compound	space group	functional	result
SnSiGe₂	Pm, No. 6	OFR2	cell volume 196.3 Å³; number of atoms in the cell 8
YRhTiO5	P21/c	r2SCAN+rVV10	cell volume (64 atoms) 696.3 Å³; volume per atom 10.88 Å³
BaMgSi	P4/nmm	r²SCAN	cell volume 170.2 Å³; number of formula units Z 2
MgAc₂O₄	I4/mmm, No. 139	HSE	cell volume 203.6 Å³; number of formula units Z 2
Ge2SiO6	C2	GGA-PBE	cell volume 251.6 Å³; number of formula units Z 2
potarite (HgPd)	-	mBEEF	cell volume (2 atoms) 34.80 Å³
Ga₂Al₂PAs₂Sb	P1, No. 1	PET-OMat-S (machine-learned potential)	cell volume 195.2 Å³; number of atoms in the cell 8
PdHgS₂	Pnnm, No. 58	r2SCAN+rVV10	cell volume (8 atoms) 171.5 Å³